DFT results

Within r²SCAN, orthorhombic LiPr4CuO8 [No. 65] is found to have a hole eff. mass (b direction) of 0.88 m_0, a hole effective mass along [100] of 6.5 m_0 and a hole effective mass along c of 7.7 m_0.

The Mössbauer signal from 119Sn nuclei in orthorhombic BaAu5Sn2 [No. 71] was studied in r²SCAN, where its δ(Sn) relative to CaSnO3 or SnO2 equals 1.95 mm/s, its QS(Sn) equals -0.95 mm/s, its electric field gradient Vzz at Sn equals 10.5 ×10²¹ V/m² and its EFG asymmetry (Sn) equals 0.79.

Within r2SCAN shifted to the HSE06 gap with spin–orbit coupling, monoclinic TlUO3Cl [No. 11] is found to have a refractive index n (λ → ∞) of 2.04, an electronic part of the relative permittivity (εel) of 4.16, a refractive index at a wavelength of 589 nm of 2.11, an optical birefringence (λ → ∞) of 0.095, a birefringence at 589 nm of 0.118 and an Abbe number of 17.

Within r2SCAN+rVV10, cubic Sr4As2Te [No. 227] (at 300 K) is found to have a third-order anharmonic force in classically sampled thermal configurations as a percent of the harmonic force of 22, a percentage share of four-phonon interactions in the scattering of heat-conducting phonons of 6 and a percentage of κ_lat carried by phonon coherences of 8.

Within WC, trigonal KPtO6I [No. 149] is found to have a cell volume per atom of 15.9 Å^3/atom.

Within r2SCAN+U, monoclinic FeF4 [No. 15] is found to have a calculated density of 3.50 g cm⁻³ and a ΔE vs. competing phases of 29 meV atom⁻¹.

Within r2SCAN+U+rVV10, monoclinic CsKMnI4 [No. 11] is found to have a hole eff. mass (b direction) of 0.64 m_0, a hole effective mass perpendicular to the bc plane of 6.7 m_0 and a hole effective mass along c of 12 m_0.

Sr3Ni4In4 [I-43m] was studied in r²SCAN, where its magnetization M equals 0.00 Bohr magnetons per atom.